r²SCAN+rVV10 run on cubic PbS(100)/β-TeO₃(101̄1) finished: W_sep = 1.30 J m⁻², minimum atom–atom distance between film and substrate = 1.61 angstrom, interface dipole potential = -1.31 eV